GW (G0W0 from r²SCAN) predicts that Na4CdAs2 (R-3m) (+1.2% biaxial strain parallel to (0001)) has a theoretical Eg of 1.4 eV.